cubic HfAuAl (F-43m, #216) by r2SCAN meta-GGA => unit cell volume 242.7 Å³, number of atoms in the cell 12
hexagonal ZrTiVN (P-6m2, #187) by vdW-DF2 => unit cell volume (Z = 2) 121.5 Å³, volume per atom 15.19 Å³
tetragonal Hf2N (dihafnium nitride) (P4_2/mnm, #136) by SevenNet-l3i5 (machine-learned potential) => conventional cell volume 93.16 Å³, number of formula units Z 2, volume per atom 15.53 Å³
HfTi3Si4 (Pm) by PET-MAD-S 1.6 (machine-learned potential) => volume of the unit cell 245.8 Å³, number of formula units Z 2
orthorhombic Yb2Ni4As3P (Amm2, #38) by r2SCAN meta-GGA => cell volume (20 atoms) 307.1 Å³, volume per atom 15.36 Å³
CaYSi2 (Amm2) by BEEF-vdW => unit cell volume 179.2 Å³, number of formula units Z 2
tetragonal CuAl3 (I4/mmm, #139) by DFT-LDA => volume of the conventional unit cell 115.0 Å³, number of formula units Z 2
Sb2S2Se (R-3m) by SCAN+rVV10 => volume of the conventional unit cell (hexagonal axes, 15 atoms) 379.2 Å³, volume per atom 25.28 Å³
tetragonal AgHf2Ti (P4/mmm, #123) by DFT-LDA => unit cell volume (Z = 1) 73.15 Å³, volume per atom 18.29 Å³
trigonal HgCd3S2Te2 (P3m1, #156) by WC => cell volume 232.3 Å³, number of formula units Z 1
tetragonal GdYCo4B4 (P4/mmm, #123) by PBE+U => volume of the unit cell 120.2 Å³, number of atoms in the cell 10
orthorhombic TaNb5Mo6 (Immm, #71) by DFT (PBEsol) => conventional cell volume 391.1 Å³, number of atoms in the cell 24, volume per atom 16.30 Å³
monoclinic Hf2PtAs (P2_1/m, #11) by r2SCAN meta-GGA => cell volume 150.2 Å³, number of atoms in the cell 8
tetragonal CuAg2SnSe4 (I-4, #82) by DFT (PBEsol) => volume of the conventional unit cell 395.4 Å³, number of formula units Z 2
cubic MnIn4 (Im-3m, #229) by r2SCAN meta-GGA => unit-cell volume (Z = 2) 242.4 Å³
rhombohedral La4ZnAl2 (R-3m, #166) by r2SCAN meta-GGA => unit cell volume (hexagonal axes) 639.9 Å³, number of formula units Z 3, volume per atom 30.47 Å³
tetragonal Na2BaGeTe4 (I-42m, #121) by DFT (PBEsol) => volume of the conventional unit cell (Z = 2) 548.3 Å³
body-centered cubic tellurium hexafluoride by rev-vdW-DF2 (remark: doubtful: two programs disagree under rev-vdW-DF2) => volume of the unit cell (Z = 2) 272.4 Å³
cubic InW (Pm-3m, #221) by DFT (PBEsol) => unit cell volume (2 atoms) 35.18 Å³
tetragonal Ca2Pd4CuGa3 (P-4m2, #115) by r2SCAN meta-GGA => unit cell volume 182.6 Å³, number of formula units Z 1
orthorhombic AgInSn (Ima2, #46) by DFT-LDA => unit cell volume 262.3 Å³, number of atoms in the cell 12
tetragonal ZrHfN2 (P4/mmm, #123) by DFT (PBE) => conventional cell volume 47.59 Å³, number of formula units Z 1, volume per atom 11.90 Å³
tetragonal Sc3Ga5N8 (I-4m2, #119) by r2SCAN meta-GGA => cell volume V 403.1 Å³, number of atoms in the cell 32, volume per atom 12.60 Å³
orthorhombic Cu2CdZnTe4 (Pmn2_1, #31) by r2SCAN meta-GGA => cell volume 449.3 Å³, number of formula units Z 2, volume per atom 28.08 Å³